HSE06 gives KIn(C2O4)2·4H2O (I41/a) a theoretical bandgap energy of 5.48 eV.